Within B3LYP, PbCl2-type SnCl2 (remark: it relaxed far from the starting structure) is found to have a volume of the unit cell (Z = 4) of 424.3 Å³ and a volume per atom of 35.36 Å³.
tetragonal NaK3O2 (space group P4/nmm) was studied in hybrid DFT (HSE06), where its volume of the conventional unit cell equals 236.3 Å³ and its number of formula units Z equals 2.
hexagonal ReMoTe4 (space group P-6m2) was studied in PBE+D3(BJ), where its volume of the unit cell (Z = 1) equals 145.3 Å³.
Within DFT-PBE, rhombohedral CeBaN2 (space group R-3m) is found to have a volume of the conventional unit cell (hexagonal axes, Z = 3) of 227.0 Å³.
tetragonal AlAs (space group P4_2/mnm) was studied in PET-OMat-S (machine-learned potential), where its unit cell volume equals 197.6 Å³, its number of atoms in the cell equals 8 and its volume per atom equals 24.70 Å³.
trigonal GaInSb2 (space group P3m1) was studied in DFT-PBEsol, where its unit-cell volume equals 126.3 Å³ and its number of atoms in the cell equals 4.
Within DFT (r2SCAN), monoclinic In2Ni4Y3 (space group C2/m) is found to have a conventional cell volume (Z = 2) of 347.8 Å³.
tetragonal HfY2C3 (space group I4/mmm) was studied in DFT (r2SCAN), where its unit cell volume (12 atoms) equals 179.3 Å³ and its volume per atom equals 14.94 Å³.
tetragonal Ga2Cu2Eu (space group P4/nmm) was studied in DFT-PBEsol, where its unit cell volume equals 173.5 Å³ and its number of atoms in the cell equals 10.
Within HSE12, monoclinic HgCdSTe (space group Cm) is found to have a unit-cell volume of 480.7 Å³, a number of formula units Z of 4 and a volume per atom of 30.04 Å³.
cubic Ag3PO4 (space group P-43m) was studied in DFT (r2SCAN), where its volume of the conventional unit cell equals 114.1 Å³ and its number of formula units Z equals 1.
SnPbSi2S6 (space group P312) was studied in rVV10, where its volume of the conventional unit cell equals 245.5 Å³ and its number of formula units Z equals 1.
monoclinic AlCl3 (space group C2/m) was studied in PBE+D3(BJ), where its unit-cell volume (16 atoms) equals 356.7 Å³.
Within DFT (r2SCAN), monoclinic Sn2IrCoNb2 (space group Pm) is found to have a volume of the conventional unit cell (24 atoms) of 448.6 Å³ and a volume per atom of 18.69 Å³.
orthorhombic ZnBaO2 (space group Pna2_1) was studied in r2SCAN+D3(BJ), where its volume of the conventional unit cell (Z = 4) equals 269.5 Å³.
Within DFT (r2SCAN), orthorhombic Zn4YSr (space group Immm) is found to have a unit cell volume of 265.7 Å³, a number of formula units Z of 2 and a volume per atom of 22.14 Å³.
tetragonal Nb3ON2 (space group P4/mmm) was studied in DFT-PBEsol, where its cell volume V (6 atoms) equals 74.50 Å³.
tetragonal ZnSi3P2 (space group I-4m2) was studied in hybrid DFT (HSE06), where its unit cell volume equals 233.8 Å³, its number of formula units Z equals 2 and its volume per atom equals 19.48 Å³.
hexagonal SnNi (space group P6_3/mmc) was studied in DFT-PBEsol, where its volume of the conventional unit cell (Z = 2) equals 67.05 Å³.
Within LDA+SOC, cubic Zn3CuBa (space group Pm-3m) is found to have a volume of the unit cell of 101.2 Å³ and a number of atoms in the cell of 5.
Within PET-OMat-S (machine-learned potential), cubic SnTa3 (space group Pm-3n) is found to have a volume of the conventional unit cell of 150.7 Å³ and a number of atoms in the cell of 8.
Within DFT-PBE, tetragonal Ge2STe (space group P4/mmm) is found to have a unit cell volume of 95.76 Å³, a number of atoms in the cell of 4 and a volume per atom of 23.94 Å³.
monoclinic Ga16Cu16PbSe16S15 (space group P2) was studied in r2SCANh, where its unit cell volume (Z = 1) equals 1308 Å³ and its volume per atom equals 20.43 Å³.
Within DFT (r2SCAN), orthorhombic Ga2RhV (space group Pmmn) is found to have a cell volume (8 atoms) of 112.1 Å³.